Gd2Co17 (Th2Zn17 type, R-3m, hexagonal axes, Z = 3) | experimental | unit cell volume 738.8 Å³